First-principles data

compound  space group  theory  remark  result
Ti2Rh2Co2ZnAl  P-4m2  MACE-MPA-0 (machine-learned potential)  -  cell volume V (8 atoms) 107.5 Å³
Ba2LaRuS5O  I4mm  r2SCAN  not the ground state  cell volume V (Z = 2) 489.7 Å³
La2Th3Ge3C  P6_3/mcm  r2SCAN  -  cell volume V (Z = 2) 461.9 Å³
Zr2Cu2Si2AsP  P4mm  r2SCAN  -  cell volume V (8 atoms) 125.6 Å³
Fe14GaAl  Cmmm  r2SCAN  -  cell volume V 381.4 Å³; number of formula units Z 2; volume per atom 11.92 Å³
Al2AsSb  P3m1  optB88-vdW  -  cell volume V (4 atoms) 106.8 Å³
Ca3Ni9Zn4Al2  Cmmm  r2SCAN  -  cell volume V (36 atoms) 529.6 Å³
HgNO3I  Pnma  HSE06+D3  -  cell volume V 504.3 Å³; number of formula units Z 4
wolframite-type GaNbO4  -  MACE-MPA-0 (machine-learned potential)  -  cell volume V (Z = 2) 133.4 Å³
NbAg  P4/mmm  MACE-MPA-0 (machine-learned potential)  -  cell volume V (Z = 1) 35.47 Å³; volume per atom 17.73 Å³
Pb4AlGa3Si4H4  P3m1  MACE-MPA-0 (machine-learned potential)  doubtful: it relaxed to a cell whose proportions differ from the given one's by over 8%  cell volume V 314.4 Å³; number of formula units Z 1
monoclinic InSe  -  PBE+D3(BJ)  -  cell volume V (Z = 4) 205.9 Å³; volume per atom 25.74 Å³
CaBi2Te2Se2  R-3m  rev-vdW-DF2  -  cell volume V (hexagonal axes, 21 atoms) 661.9 Å³
Cu2ZrBr6  P-3  r2SCAN+rVV10  -  cell volume V 240.8 Å³; number of atoms in the cell 9
HoFe3Cu2  P6/mmm  r2SCAN  -  cell volume V (6 atoms) 88.18 Å³
In3Ga9Sn2  Immm  r2SCAN  -  cell volume V (28 atoms) 609.0 Å³
Ru5CoAl6  P4/mmm  PET-OMat-S (machine-learned potential)  -  cell volume V (12 atoms) 159.4 Å³; volume per atom 13.28 Å³
CaCN2  R-3m  r2SCAN+rVV10  -  cell volume V (hexagonal axes) 171.6 Å³; number of formula units Z 3
Ca2NbO3  C2/m  r2SCAN  -  cell volume V (Z = 2) 148.3 Å³
MgHg3O4  P-43m  HISS  -  cell volume V 125.2 Å³; number of formula units Z 1
SbAlO3  R3m  vdW-DF3-opt2  -  cell volume V (hexagonal axes) 171.6 Å³; number of formula units Z 3
GeSiO4  Ima2  rigid-ion Morse (force field)  -  cell volume V 507.9 Å³; number of formula units Z 4
PbC  R-3m  PET-OMAD-S (machine-learned potential)  -  cell volume V (hexagonal axes) 248.3 Å³; number of atoms in the cell 12
CdHgZnS3  Imm2  PBEsol  -  cell volume V 276.4 Å³; number of formula units Z 2; volume per atom 23.03 Å³